First-principles data

a Ni₂PtF₈(001) slab (space group C2/m) (4.2 Å thick film) was studied in LDA+U (remark: not the ground state), where its calculated band gap equals 1.91 eV. C₂H₇O₂N₃ (space group P1̄) was studied in r²SCAN+rVV10, where its calculated band gap equals 3.97 eV.